InGa2P2As (space group Imm2) | GFN1-xTB (tight binding) | unit cell volume: 284.9 Å³ | number of atoms in the cell: 12
B19 MoRh (space group Pmma) | PET-OMat-S (machine-learned potential) | volume of the conventional unit cell: 58.94 Å³ | number of atoms in the cell: 4
TiAg (space group No. 221) | r2SCAN | cell volume: 34.93 Å³ | number of atoms in the cell: 2
gallium orthoarsenate (space group No. 20) | vdW-DF2 | cell volume (Z = 4): 377.3 Å³
NiCuIn (space group No. 216) | PBEsol | cell volume: 192.5 Å³ | number of atoms in the cell: 12
manganese metal (space group No. 225) | MEAM (force field) | unit cell volume (4 atoms): 50.07 Å³
monoclinic hafnia (space group No. 14) | BEEF-vdW | unit cell volume: 141.0 Å³ | number of formula units Z: 4
GdNi (space group Cmcm) | r²SCAN+rVV10 | cell volume: 160.1 Å³ | number of formula units Z: 4 | volume per atom: 20.01 Å³
Ta3Se2 (space group No. 139) | rVV10 | unit cell volume (10 atoms): 201.5 Å³ | volume per atom: 20.15 Å³
Li2TlCuCl4 (space group No. 121) | r2SCAN | cell volume V (Z = 2): 369.6 Å³
K2P4O11 (space group No. 5) | r2SCAN | unit cell volume: 543.7 Å³ | number of atoms in the cell: 34
Cu3Ag3Zn2 (space group Pm) | r2SCAN | unit-cell volume: 113.8 Å³ | number of atoms in the cell: 8
Cu3Ge2Sb5 (space group No. 217) | r²SCAN+rVV10 | unit-cell volume (40 atoms): 834.4 Å³ | volume per atom: 20.86 Å³
Hf2TaN4 (space group No. 227) | r2SCAN | conventional cell volume: 712.3 Å³ | number of formula units Z: 8 | volume per atom: 12.72 Å³
BiFe2GaO6 (space group C2/c) | r²SCAN+U | unit cell volume (Z = 4): 550.4 Å³ | volume per atom: 13.76 Å³
SnPb4S3Se2 (space group No. 139) | HSE06 | volume of the conventional unit cell (Z = 2): 547.4 Å³
Hg2Zn2SeSTe2 (space group No. 156) | PBEsol | unit cell volume: 220.0 Å³ | number of formula units Z: 1
Li6Hf2S7 (space group No. 15) | SevenNet-0 (machine-learned potential) | volume of the conventional unit cell: 1109 Å³ | number of atoms in the cell: 60 | volume per atom: 18.49 Å³
Cd3ZnHg2O6 (space group No. 15) | r2SCAN | unit cell volume (48 atoms): 698.6 Å³
YScAl2N4 (space group R3m) | PBEsol | conventional cell volume (hexagonal axes, Z = 3): 252.1 Å³ | volume per atom: 10.50 Å³
Ti2Ag (space group No. 139) | rVV10 | unit cell volume: 105.0 Å³ | number of formula units Z: 2
TaVN2 (space group P-6m2) | PBE | unit cell volume (Z = 1): 39.53 Å³
NaMgAs (space group P4/nmm) | revPBE | volume of the conventional unit cell: 144.7 Å³ | number of atoms in the cell: 6 | volume per atom: 24.11 Å³
YPtAs (space group P63mc) | r2SCAN | volume of the conventional unit cell: 121.6 Å³ | number of formula units Z: 2
MgTiIrGa (space group F-43m) | r2SCAN | cell volume V (16 atoms): 238.6 Å³
Ba2SrCa (space group F-43m) | PBEsol | unit-cell volume: 821.4 Å³ | number of atoms in the cell: 16 | volume per atom: 51.34 Å³
Ta2NbVN4 (space group No. 25) | PET-OMat-S (machine-learned potential) | volume of the conventional unit cell (Z = 1): 83.68 Å³
scandium oxyfluoride (space group No. 198) | r2SCAN | cell volume: 137.6 Å³ | number of formula units Z: 4
Mg2ZrSiO6 (space group No. 146) | SevenNet-0 (machine-learned potential) | cell volume V (hexagonal axes): 310.6 Å³ | number of atoms in the cell: 30
hexagonal ZrPt3 | PBE | cell volume V: 265.3 Å³ | number of atoms in the cell: 16
Ge2Bi2Te5 (space group No. 160) | LDA | unit cell volume (hexagonal axes, Z = 3): 817.1 Å³
Ta2BC (space group Cmcm) | r2SCAN | unit cell volume (16 atoms): 181.1 Å³